| Crystal | Space group | Case | Functional | Result |
|---|---|---|---|---|
| MgP₂O₆ | No. 15 | at T = 300 K | r2SCAN meta-GGA | lattice thermal conductivity within one 100 nm grain (a) 1.8 W/(m K); lattice thermal conductivity within one 100 nm grain (b) 1.9 W/(m K); lattice thermal conductivity within one 100 nm grain (c) 1.7 W/(m K) |
| Li₄SrN₂ | No. 141 | at T = 300 K | r2SCAN meta-GGA | lattice thermal conductivity within one 100 nm grain (a) 8.5 W/(m K); lattice thermal conductivity within one 100 nm grain (b) 8.5 W/(m K); lattice thermal conductivity within one 100 nm grain (c) 2.0 W/(m K) |
| AmAsO₄ | No. 88 | at T = 300 K | r2SCAN meta-GGA | lattice thermal conductivity within one 100 nm grain (a) 4.4 W/(m K); lattice thermal conductivity within one 100 nm grain (b) 4.4 W/(m K); lattice thermal conductivity within one 100 nm grain (c) 3.4 W/(m K) |
| RbAu(SeO₄)₂ | No. 12 | at T = 300 K | r2SCAN meta-GGA | lattice thermal conductivity within one 100 nm grain (a) 0.57 W/(m K); lattice thermal conductivity within one 100 nm grain (c) 0.37 W/(m K) |